Computed values

When Th2Hg [I4/mcm, no. 140] is calculated with r²SCAN, the color coordinate L* is 89, the CIELAB red-green coordinate a* is 0.00, the CIELAB yellow-blue coordinate b* is 2 and the colour coordinate C* (CIELAB) is 2. We ran GGA-PBEsol on Sr2PdH4 [I4/mmm, no. 139] and found that its hole effective mass (harmonic mean over directions) is 1.020 m_0, its arithmetic mean of the Voigt and Reuss shear moduli is 22.92 GPa, its isotropic Young's modulus in the Voigt–Reuss–Hill (VRH) scheme is 58.21 GPa, its single-crystal elastic constant C11 is 84.83 GPa and its single-crystal elastic constant C12 is 18.14 GPa. We ran r²SCAN+rVV10 on BaAgAuBi2 [P21/m, no. 11] and found that its ε_2 at 0.5 eV excluding the intraband (Drude) term is 42, its ε_2 at 0.75 eV excluding the intraband (Drude) term is 26, its ε_2 at 1 eV excluding the intraband (Drude) term is 19, its ε_2 at 1.25 eV excluding the intraband (Drude) term is 17, its ε_2 at 1.5 eV excluding the intraband (Drude) term is 17 and its ε_2 at 2 eV excluding the intraband (Drude) term is 15. When Cs2SeBr2F4 [I4/mmm, no. 139] is calculated with r²SCAN+rVV10, the minimum Se–F interatomic distance is 1.94 Å, the minimum Se–Br interatomic distance is 2.61 Å and the minimum Cs–F interatomic distance is 3.35 Å. When Rh2ZnSn2 [P4/mbm, no. 127] is calculated with r²SCAN, the mean atoms-in-molecules (AIM) basin volume for Rh is 18.2 Å^3, the mean atoms-in-molecules (AIM) basin volume for Zn is 14.6 Å^3 and the mean atoms-in-molecules (AIM) basin volume for Sn is 18.0 Å^3. We ran r²SCAN+rVV10 with the RPA's correction on a neutral Mo-site vacancy in 3R-molybdenum sulfide selenide [R3m, no. 160] and found that its Mo vacancy formation energy with RPA correction is 6.83 eV. We ran AM05 on the (001) Au2Ag8In surface [C2/m, no. 12] (6.2 Å film) and found that its work function is 4.17 eV. When CsK2PuO5 [Immm, no. 71] is calculated with r²SCAN, the energy above hull (E_hull) is 0.0 meV/atom, the cohesive energy E_c is 4.49 eV per atom, the mass density is 5.19 g cm⁻³ and the E_form (SOC) is -2.348 eV per atom. When interstitial Zn in Ge8Se7S [P-1] is calculated with the study of a defect in DD-RSH-CAM (with r²SCAN+rVV10's lattice and size correction), the DD-RSH-CAM donor ionization energy is 0.47 eV and the min(E_T − E_V, E_C − E_T) for the deepest defect level in DD-RSH-CAM is 0.47 eV. When KHgI3·H2O [Pna21, no. 33] is calculated with r²SCAN+rVV10, the K-site V_zz is -2.26 ×10²¹ V/m², the asymmetry parameter of the electric field gradient at K is 0.71, the modulus of the potassium nuclear quadrupole coupling e²Qq/h is 3.29 MHz, the highest zero-field quadrupole resonance frequency of the K nuclei is 1.78 MHz, the O-site V_zz is -15.0 ×10²¹ V/m² and the asymmetry parameter of the electric field gradient at O is 0.81. We ran r²SCAN+rVV10 on a self-trapped hole polaron in zinc phosphorus trisulfide [C2/m, no. 12] (remark: no self-trapped carrier was found) and found that its polaron self-trapping energy is 0.00 eV. We ran r²SCAN+rVV10 on LiBiI4 [P2/m] and found that its C11 is 31.2 GPa, its C12 is 10.0 GPa, its C13 is 6.5 GPa, its C22 is 35.5 GPa, its C23 is 7.9 GPa and its C33 is 21.4 GPa. We ran r²SCAN on Ti6MoPd [I4/mmm, no. 139] and found that its d ln M/d ln V is 1.68 and its modulus of hydrostatic compression is 131 GPa. When majindeite (Mg2Mo3O8) is calculated with r²SCAN and r²SCAN+U, the largest linear electro-optic coefficient is 3.16 pm/V, the maximum electro-optic figure of merit n³r is 36.2 pm/V and the maximum electro-optic figure of merit n³r/ε (ε along the field) is 3.60 pm/V. When PbYbF6 [C2/m, no. 12] is calculated with HSE06, the calculated smallest direct band-gap energy E_g,dir is 2.41 eV. We ran r²SCAN on Pd3Zn [Pmmn, no. 59] and found that its resistivity–mean free path product along the worst axis is 22.0 ×10⁻¹⁶ Ω m². When R-3c GaF3(01-12) on Pnma YCrO3(110) is calculated with r²SCAN+rVV10, the interface separation energy is 2.10 J/m^2, the minimum distance across the interface d_min is 1.86 Å and the interface dipole potential is 2.21 eV. When the (103) La3V2N6 surface [I4/mmm, no. 139] (top layer La, then 2 N) is calculated with r²SCAN, the specific surface energy is 1.50 J/m^2. We ran HSE06 on the (10-11) MgRh2Bi4 surface [R-3m, no. 166] (11.6 Å film) and found that its calculated energy band gap is 0.00 eV. We ran MACE-MPA-0 (machine-learned potential) on Y3Cu2Zn4 [C2/m, no. 12] and found that its lowest ω_opt(Γ) (< 0 if imaginary) is 30.76 cm^-1. We ran r²SCAN on ScRhPtGa [I-4m2, no. 119] and found that its C11 is 242 GPa, its C12 is 159 GPa, its C13 is 136 GPa, its C33 is 252 GPa, its C44 is 83.3 GPa and its C66 is 127 GPa. We ran GGA-PBEsol on Pd2Si [I4/mmm] and found that its formation enthalpy is -0.59 eV per atom. Measurements on Pd2Si (P-62m) find a formation enthalpy of -240 kJ/mol (298 K). When conduction-band electrons in ZrGeTe4 [Cmc21, no. 36] is calculated with HSE06+SOC, the thermopower at 300 K for a doping level of 1e+18 cm⁻³ is -445 uV/K, the thermopower at 300 K for a doping level of 1e+19 cm⁻³ is -254 uV/K, the thermopower at 300 K for a doping level of 1e+20 cm⁻³ is -111 uV/K and the thermopower at 300 K for a doping level of 1e+21 cm⁻³ is -27 uV/K. We ran r²SCAN on MgZnS2 [Pmc21] (at 600 K) and found that its κ_L along a is 7.3 W/m-K, its LTC along the b-axis is 5.5 W/m-K and its lattice thermal conductivity along the c axis is 6.2 W/m-K.